Calculated properties

According to HSE06+D3, CO32Se15 [Cm, monoclinic] has a unit-cell volume (96 atoms) of 1365 Å³ and a volume per atom of 14.22 Å³.
At the HSE06 level, cesium tin iodide (CsSnI3) [Cmcm, orthorhombic] shows a unit-cell volume (20 atoms) of 926.8 Å³.
According to PBE, BiBrCuMg [P4/mmm, tetragonal] has a unit-cell volume of 99.29 Å³, a number of formula units Z of 1 and a volume per atom of 24.82 Å³.
According to PBEsol, B3C3Ce [R3m, rhombohedral] has a unit-cell volume (hexagonal axes, Z = 3) of 197.6 Å³ and a volume per atom of 9.411 Å³.
At the PET-OMat-S+D3(BJ) (machine-learned potential) level, PtS4Zr [P2/m, monoclinic] shows a unit-cell volume of 119.5 Å³ and a number of atoms in the cell of 6.
According to GFN1-xTB (tight binding), As2B5N3 [Imm2, orthorhombic] has a unit-cell volume of 171.8 Å³ and a number of formula units Z of 2.
At the PBE level, rock-salt lead selenide [Fm-3m, cubic] shows a unit-cell volume of 240.4 Å³, a number of atoms in the cell of 8 and a volume per atom of 30.05 Å³.
According to PET-OMat-S (machine-learned potential), Rb2LiAlF6 [Fm-3m] has a unit-cell volume of 555.7 Å³ and a number of atoms in the cell of 40.